Calculated properties

orthorhombic Ru₂AuAl₃ (space group No. 65) by LDA => cell volume 162.8 Å³, number of atoms in the cell 12
tetragonal Zr₂Ge (space group No. 140) by PBEsol => cell volume V (12 atoms) 233.2 Å³, volume per atom 19.43 Å³
monoclinic CsLiMoF₆ (space group No. 5) by r²SCAN+U => unit-cell volume 325.8 Å³, number of formula units Z 2, volume per atom 18.10 Å³
orthorhombic LiSnRuO₄ (space group No. 74) by r2SCAN => unit cell volume 318.6 Å³, number of formula units Z 4
cubic SbRh₃ (space group No. 221) by LDA => unit cell volume (Z = 1) 58.58 Å³
CoCu4Al5 (space group C2/m) by PET-OMat-S (machine-learned potential) => cell volume V (Z = 2) 273.3 Å³
monoclinic Ba₃HfZr₂P₆ (space group No. 12) by r²SCAN+SOC => volume of the unit cell 596.5 Å³, number of atoms in the cell 24
fluorite-type germania by SevenNet-0 (machine-learned potential) => volume of the conventional unit cell 111.5 Å³, number of formula units Z 4
tetragonal LaNiSi (space group No. 109) by r2SCAN => cell volume 245.1 Å³, number of atoms in the cell 12
trigonal Zr₃SSe₂Te₃ (space group No. 156) by r²SCAN+rVV10 => conventional cell volume (9 atoms) 251.6 Å³
hexagonal KCaP₃O₉ (space group No. 188) by r2SCAN => unit cell volume (28 atoms) 419.2 Å³
ZrAgAl (space group P63/mmc) by PBEsol => unit cell volume 108.5 Å³, number of formula units Z 2